First-principles data

| formula | symmetry | system | functional | remark | result |
|---|---|---|---|---|---|
| Ac1 I1 Tl1 | R-3m, No. 166 | - | r2SCAN+rVV10 | - | electrons per atom (filled shells, Tl 6s) 1.2; band centre from the valence band top (filled shells, Tl 6s) -6.74 eV; electrons per atom (filled shells, Tl 6p) 2.1; electrons per atom (filled shells, Ac 6d) 2.0; electrons per atom (filled shells, Ac 5f) 0.3; band centre from the valence band top (filled shells, Ac 5f) -3.09 eV |
| BaBiO2Cl | Cmcm | (101) surface, ending in O over BaBiCl | DFT-r2SCAN | - | outer atoms move out from slab middle (O) 0.11 Å |
| Cd1 Hg1 S2 | Pna2_1, No. 33 | V(Cd) center, in the growth limit that most favours this defect | r2SCAN+rVV10 with HSE06 band edges | - | formation energy with Fermi level at valence band top (charge +4) 0.49 eV; formation energy with Fermi level at valence band top (charge +3) 0.65 eV; formation energy with Fermi level at valence band top (charge +2) 0.59 eV; formation energy with Fermi level at valence band top (charge +1) 1.30 eV; formation energy with Fermi level at valence band top (charge 0) 1.67 eV; formation energy with Fermi level at valence band top (charge -1) 2.69 eV |
| Br8 Cs1 K2 V1 | P2/m, No. 10 | - | DFT-HSE06 | - | computed band gap 0.00 eV |
| LiAsF6·H2O | Imma, No. 74 | - | DFT-r2SCAN | - | field gradient Vzz (O) -14.5 ×10²¹ V/m²; field gradient's asymmetry (O) 0.80; quadrupole coupling size (O) 8.97 MHz; highest NQR line (O) 2.45 MHz |
| melt-quenched amorphous 53.2SnO2–15.6In2O3–31.2ZrO2 (mol%) | - | - | r2SCAN+rVV10 | a learned potential made the glass | density 6.30 g/cm³ |
| Cl4 Cs1 Mn1 Tl1 | P2_1/m, No. 11 | - | DFT-HSE06 | - | sizes of the largest moments within atomic spheres (Mn) 4.29 μB |
| amorphous hafnium zirconium oxynitride (Zr/(Hf+Zr) = 0.41, N/(N+O) = 0.27) | - | - | DFT-r2SCAN | a learned potential made the glass | static dielectric constant 23.293 |